Crystal; Symmetry; Functional; Unit cell volume [Å³]; Number of atoms in the cell
Ca3AgZn2; P4/mmm; r2SCAN meta-GGA; 147.7; 6